First-principles data

At the r2SCAN+rVV10 level, C$_{12}$H$_{12}$Br$_2$CdN$_2$ (space group C2/c) shows a stiffness coefficient c$_{46}$ of 4.9 GPa. According to r2SCAN meta-GGA, Be2(BO3)(OH) (space group Pbca) has a stiffness coefficient c$_{44}$ of 71.8 GPa, a stiffness coefficient c$_{55}$ of 91.8 GPa and a stiffness coefficient c$_{66}$ of 50.8 GPa. According to r2SCAN meta-GGA, As$_2$BaCa$_2$O$_8$ (space group R-3) has a stiffness coefficient c$_{15}$ of -6.5 GPa. At the r2SCAN+rVV10 level, ordered Mg$_{0.5}$Cd$_{0.5}$Te$_{0.5}$Se$_{0.5}$ (space group I2$_1$2$_1$2$_1$) shows a stiffness coefficient c$_{44}$ of 20.3 GPa, a stiffness coefficient c$_{55}$ of 20.4 GPa and a stiffness coefficient c$_{66}$ of 21.2 GPa. At the r2SCAN+rVV10 level, B$_2$CaH$_{14}$N$_2$ (space group Pbcn) shows a stiffness coefficient c$_{11}$ of 36.0 GPa, a stiffness coefficient c$_{12}$ of 12.9 GPa, a stiffness coefficient c$_{13}$ of 11.6 GPa, a stiffness coefficient c$_{22}$ of 37.1 GPa, a stiffness coefficient c$_{23}$ of 14.1 GPa and a stiffness coefficient c$_{33}$ of 35.2 GPa. At the r2SCAN+U level, Cr$_8$O$_{21}$ (space group P-1) shows a stiffness coefficient c$_{45}$ of 1.3 GPa, a stiffness coefficient c$_{46}$ of -0.2 GPa and a stiffness coefficient c$_{56}$ of -0.8 GPa. According to r2SCAN+rVV10, KS$_4$Ta (space group C2/c) has a stiffness coefficient c$_{11}$ of 42.9 GPa, a stiffness coefficient c$_{12}$ of 8.1 GPa, a stiffness coefficient c$_{13}$ of 11.1 GPa, a stiffness coefficient c$_{22}$ of 18.1 GPa, a stiffness coefficient c$_{23}$ of 15.6 GPa and a stiffness coefficient c$_{33}$ of 74.5 GPa. According to r2SCAN meta-GGA, Sr6AgIn5 (space group Cmmm) has a stiffness coefficient c$_{11}$ of 60.6 GPa, a stiffness coefficient c$_{12}$ of 6.5 GPa, a stiffness coefficient c$_{13}$ of 24.4 GPa, a stiffness coefficient c$_{22}$ of 62.2 GPa, a stiffness coefficient c$_{23}$ of 23.6 GPa and a stiffness coefficient c$_{33}$ of 45.7 GPa. According to r2SCAN+U+rVV10, C20H28CoNa2O26 (space group P-1) has a stiffness coefficient c$_{44}$ of 11.3 GPa, a stiffness coefficient c$_{55}$ of 2.7 GPa, a stiffness coefficient c$_{66}$ of 11.6 GPa, a stiffness coefficient c$_{14}$ of 0.4 GPa, a stiffness coefficient c$_{15}$ of -0.2 GPa and a stiffness coefficient c$_{16}$ of 0.8 GPa. At the r2SCAN meta-GGA level, Bi$_4$Cs$_6$O$_9$ (space group P-1) shows a stiffness coefficient c$_{44}$ of 7.7 GPa, a stiffness coefficient c$_{55}$ of 8.9 GPa, a stiffness coefficient c$_{66}$ of 5.7 GPa, a stiffness coefficient c$_{14}$ of -2.6 GPa, a stiffness coefficient c$_{15}$ of 0.9 GPa and a stiffness coefficient c$_{16}$ of -1.1 GPa. At the r2SCAN meta-GGA level, Al$_5$BaPd$_3$ (space group Cmcm) shows a stiffness coefficient c$_{11}$ of 146 GPa, a stiffness coefficient c$_{12}$ of 60.3 GPa, a stiffness coefficient c$_{13}$ of 68.8 GPa, a stiffness coefficient c$_{22}$ of 185 GPa, a stiffness coefficient c$_{23}$ of 54.5 GPa and a stiffness coefficient c$_{33}$ of 134 GPa. At the r2SCAN meta-GGA level, O$_9$P$_3$Ru (space group P2$_1$/c) shows a stiffness coefficient c$_{44}$ of 33.6 GPa, a stiffness coefficient c$_{55}$ of 31.9 GPa, a stiffness coefficient c$_{66}$ of 24.7 GPa, a stiffness coefficient c$_{15}$ of -3.1 GPa, a stiffness coefficient c$_{25}$ of -2.1 GPa and a stiffness coefficient c$_{35}$ of -21.3 GPa. At the r2SCAN meta-GGA level, ordered W$_{0.25}$Mo$_{0.75}$ (space group Immm) shows a stiffness coefficient c$_{44}$ of 170 GPa, a stiffness coefficient c$_{55}$ of 117 GPa and a stiffness coefficient c$_{66}$ of 117 GPa. At the r2SCAN+U level, Ba$_3$O$_9$Ti$_4$ (space group C2) shows a stiffness coefficient c$_{46}$ of -15.1 GPa. According to r2SCAN meta-GGA, Cu2HfSeS2 (space group C2/m) has a stiffness coefficient c$_{11}$ of 136 GPa, a stiffness coefficient c$_{12}$ of 44.1 GPa, a stiffness coefficient c$_{13}$ of 42.1 GPa, a stiffness coefficient c$_{22}$ of 130 GPa, a stiffness coefficient c$_{23}$ of 38.0 GPa and a stiffness coefficient c$_{33}$ of 77.4 GPa. At the r2SCAN+U and HSE06 level, AlFeO$_5$Ti (space group Cmc2$_1$) shows a stiffness coefficient c$_{44}$ of 76.6 GPa, a stiffness coefficient c$_{55}$ of 113 GPa and a stiffness coefficient c$_{66}$ of 59.9 GPa.